## Ca3MoO6 in P21/c
a learned potential, harmonic, at constant volume, without any electrons' part, on a structure that the potential relaxed and DFT didn't results
harmonic phonon heat capacity at 298 K calculated with a machine-learned potential: 195 J/(mol K)

## rhombohedral Ca14Si19 in R-3c
DFT (r2SCAN) results
energy above hull (E_hull): 3 meV atom⁻¹
cohesion energy: 4.10 eV atom⁻¹
total DOS at the Fermi energy: 0.22 per eV per atom
Sommerfeld constant without mass enhancement: 16.8 mJ/(mol K²)
theoretical density: 2.46 g cm⁻³

## tetragonal LiPt4CdP in P4/mmm
DFT (r2SCAN) results
energy above hull (E_hull): 53 meV atom⁻¹
cohesion energy: 4.62 eV atom⁻¹
total DOS at the Fermi energy: 0.27 per eV per atom
Sommerfeld constant without mass enhancement: 4.48 mJ/(mol K²)
theoretical density: 14.35 g cm⁻³
formation energy per atom including spin-orbit coupling: -0.480 eV atom⁻¹

## rhombohedral In2AlO4 in R-3m
PET-MAD, harmonic, on a structure that the potential relaxed and DFT didn't results
ω_upper/ω_lower of the lowest phonon gap (MLIP, 1 if none): 1
zero-point energy from a machine-learned potential: 68.8 meV atom⁻¹
vibrational contribution to the entropy at T = 298 K (ML potential): 131.6 J/(mol K)